| Compound | Space group | Theory | Result |
|---|---|---|---|
| cubic MgTaCu$_4$ | F$\bar{4}$3m | SevenNet-l3i5 (machine-learned potential) | conventional cell volume (24 atoms) 331.5 Å³; volume per atom 13.81 Å³ |
| monoclinic Ag$_5$Sn$_3$ | C2/m | PBEsol | conventional cell volume (16 atoms) 317.1 Å³ |
| orthorhombic La$_4$SiO$_2$ | Cmcm | r2SCAN | conventional cell volume (Z = 4) 635.6 Å³ |
| trigonal YGaN$_2$ | P3m1 | r2SCAN | conventional cell volume (Z = 1) 59.39 Å³ |
| rhombohedral Mg$_2$Hg$_2$ZnS$_5$ | R3m | r2SCAN | conventional cell volume (hexagonal axes) 699.4 Å³; number of formula units Z 3 |
| monoclinic CoSbO$_4$ | P2$_1$/c | r2SCAN+U | conventional cell volume (12 atoms) 130.0 Å³ |
| triclinic Cs$_8$Mo$_3$O$_{12}$(AsO$_4$) | P$\bar{1}$ | r2SCAN+U | conventional cell volume 1294 Å³; number of formula units Z 2 |
| orthorhombic LiTlInNbTe$_4$ | I222 | r2SCAN | conventional cell volume (Z = 2) 528.4 Å³ |
| cubic Cs$_2$KGaF$_6$ | Fm$\bar{3}$m | PET-OMAD-S (machine-learned potential) | conventional cell volume (Z = 4) 716.4 Å³ |
| orthorhombic LaNi$_3$PtAl$_6$ | Amm2 | SevenNet-0 (machine-learned potential) | conventional cell volume 347.3 Å³; number of formula units Z 2 |
| monoclinic Ta$_6$OsRu | C2/m | MACE-MPA-0 (machine-learned potential) | conventional cell volume 544.4 Å³; number of formula units Z 4 |
| orthorhombic InAsTe | Pnma | r2SCAN+rVV10 | conventional cell volume 362.5 Å³; number of formula units Z 4; volume per atom 30.21 Å³ |